Simulation summary

At the PBEsol+DMFT level, Co3CuAl2 in P3m1 (at 1.5 GPa) shows a Sommerfeld coefficient of 42.366 mJ/(mol K²).

At the DFT-r2SCAN level, IrPtO4 in Cmmm, orthorhombic shows an energy above the convex hull of 29 meV atom⁻¹, an E_coh per atom of 4.79 eV per atom, a density of states at the Fermi level of 0.32 per eV per atom, a band value of the electronic specific heat coefficient of 4.56 mJ/(mol K²), a calculated density of 11.56 g cm⁻³ and a formation energy per atom including spin-orbit coupling of -0.791 eV per atom.

At the PBEsol+DMFT level, Fe3LiC in Pm-3m, cubic shows a Sommerfeld coefficient of 79.55 mJ/(mol K²).

According to r²SCAN+DMFT at 600 K with a fixed double counting, PbTi2C MAX phase has a magnetic-ion PDOS normalized to the total DOS at the poorer DMFT gap edge (0 when the gap is absent or determined by a wide band) of 0.00 % and an electronic heat capacity coefficient by DMFT of 5.76 mJ/(mol K²).

At the PET-MAD, harmonic, at constant volume, on a structure that the potential relaxed and DFT didn't level, MoY2N3 in C2/m, monoclinic shows a constant-volume heat capacity CV at 298 K (MLIP, harmonic approximation) of 121.2 J/(mol K).

At the PBEsol+DMFT level, D019 GaFe3 in P6_3/mmc, hexagonal (uniaxial strain ∥ [0001]: +1.6%) shows a Sommerfeld coefficient of 84.20 mJ/(mol K²).

At the PBEsol+DMFT level, Co3AlRu3 in R3m, rhombohedral (uniaxial strain ∥ [0001]: -2.4%) (remark: not the ground state) shows a Sommerfeld coefficient of 56.665 mJ/(mol K²).

According to r²SCAN+rVV10, La6Ge2Sb3Te in C2/m, monoclinic has an energy above the convex hull of 61 meV atom⁻¹, an E_coh per atom of 5.06 eV per atom, a density of states at the Fermi level of 0.52 per eV per atom, a band value of the electronic specific heat coefficient of 14.6 mJ/(mol K²), a calculated density of 6.13 g cm⁻³ and a formation energy per atom including spin-orbit coupling of -1.364 eV per atom.

According to PBEsol+DMFT, Co5Mo in Cmmm, orthorhombic (-3% isotropic strain within the (100) plane) has a Sommerfeld coefficient of 43.662 mJ/(mol K²).

According to DFT-r2SCAN, Ca3AuSi3 in C2/m has an energy above the convex hull of 6 meV atom⁻¹, an E_coh per atom of 4.05 eV per atom, a density of states at the Fermi level of 0.22 per eV per atom, a band value of the electronic specific heat coefficient of 3.57 mJ/(mol K²), a calculated density of 4.22 g cm⁻³ and a formation energy per atom including spin-orbit coupling of -0.681 eV per atom.

According to DFT-r2SCAN, a-NiZn (atomic ratio Ni:Zn = 57:43) (remark: a learned potential made the glass; some cells are partly ordered) has a density of states at the Fermi level of 0.69 per eV per atom and a band-structure Sommerfeld coefficient γ_band of 1.9 ×10⁻⁴ k_B/K per atom.

According to DFT-r2SCAN, Pd2Ga has a relative volume of formation of -10.7 %, a formation enthalpy ΔHf of -189.3 kJ/mol, an energy above competing phases of -10.2 kJ/mol, a tensile modulus of 135 GPa, a bulk modulus B of 165 GPa and a shear modulus of 49 GPa.

At the PBEsol+DMFT level, MnTiAs in P-62m, hexagonal shows a Sommerfeld coefficient of 15.264 mJ/(mol K²).

At the DFT-r2SCAN level, Zn2Cu3Ta in P4/mmm, tetragonal shows an energy above the convex hull of 53 meV atom⁻¹, an E_coh per atom of 3.81 eV per atom, a density of states at the Fermi level of 0.37 per eV per atom, a band value of the electronic specific heat coefficient of 5.22 mJ/(mol K²), a calculated density of 10.52 g cm⁻³ and a formation energy per atom including spin-orbit coupling of -0.045 eV per atom.

At the PET-MAD, harmonic, on a structure that the potential relaxed and DFT didn't level, BiBaSbSe2 in P2_1/m, monoclinic shows a MLIP ratio of the top to the bottom of the first phonon gap (1 if gapless) of 1, a ZPE (MLIP) of 17.9 meV atom⁻¹ and a vibrational contribution to the entropy at T = 298 K (ML potential) of 236.0 J/(mol K).

At the DFT-r2SCAN level, Ni5Pd in Pmmn shows an energy above the convex hull of 36 meV atom⁻¹, an E_coh per atom of 4.53 eV per atom, a density of states at the Fermi level of 1.21 per eV per atom, a band value of the electronic specific heat coefficient of 17.10 mJ/(mol K²) and a calculated density of 9.75 g cm⁻³.